First-principles data

AuSb in Cm; r²SCAN; ε″ (interband, 0.5 eV) 117; ε″ (interband, 0.75 eV) 105; ε″ (interband, 1 eV) 102; ε″ (interband, 1.25 eV) 68; ε″ (interband, 1.5 eV) 49; ε″ (interband, 2 eV) 25
orthorhombic Hf2GaTe in #63; r2SCAN+rVV10; ε″ (interband, 0.5 eV) 17; ε″ (interband, 0.75 eV) 14; ε″ (interband, 1 eV) 20; ε″ (interband, 1.25 eV) 21; ε″ (interband, 1.5 eV) 22; ε″ (interband, 2 eV) 12
tetragonal Sr5MgAg2 in #140; r²SCAN; ε″ (interband, 0.5 eV) 74; ε″ (interband, 0.75 eV) 51; ε″ (interband, 1 eV) 29; ε″ (interband, 1.25 eV) 18; ε″ (interband, 1.5 eV) 14; ε″ (interband, 2 eV) 6.1
tetragonal YMgRh4Al2 in #123; r²SCAN; ε″ (interband, 0.5 eV) 27; ε″ (interband, 0.75 eV) 31; ε″ (interband, 1 eV) 31; ε″ (interband, 1.25 eV) 30; ε″ (interband, 1.5 eV) 24; ε″ (interband, 2 eV) 21
monoclinic Y6GeSb3Se2 in #12; r2SCAN+rVV10; ε″ (interband, 0.5 eV) 1.6; ε″ (interband, 0.75 eV) 0.50; ε″ (interband, 1 eV) 1.1; ε″ (interband, 1.25 eV) 8.6; ε″ (interband, 1.5 eV) 9.5; ε″ (interband, 2 eV) 11
hexagonal CuZn15 in #187; r²SCAN; ε″ (interband, 0.5 eV) 44; ε″ (interband, 0.75 eV) 21; ε″ (interband, 1 eV) 22; ε″ (interband, 1.25 eV) 25; ε″ (interband, 1.5 eV) 57; ε″ (interband, 2 eV) 52
hexagonal Zr2Fe3Cu in #194; r²SCAN; ε″ (interband, 3 eV) 16; ε″ (interband, 5 eV) 9.6
orthorhombic Ag2InSiTe4 in #42; r2SCAN+rVV10; ε″ (interband, 3 eV) 7.0; ε″ (interband, 5 eV) 9.0
YPt3Ga2 in P63/mmc; r²SCAN; ε″ (interband, 0.5 eV) 64; ε″ (interband, 0.75 eV) 57; ε″ (interband, 1 eV) 36; ε″ (interband, 1.25 eV) 20; ε″ (interband, 1.5 eV) 15; ε″ (interband, 2 eV) 8.2
tetragonal Mg2WIr5B2 in #127; r²SCAN; ε″ (interband, 0.5 eV) 14; ε″ (interband, 0.75 eV) 24; ε″ (interband, 1 eV) 25; ε″ (interband, 1.25 eV) 34; ε″ (interband, 1.5 eV) 27; ε″ (interband, 2 eV) 19
tetragonal Hf2TaNi9 in #123; r²SCAN; ε″ (interband, 3 eV) 27; ε″ (interband, 5 eV) 8.1
RhTeS2 in R-3m; r²SCAN; ε″ (interband, 3 eV) 12; ε″ (interband, 5 eV) 7.9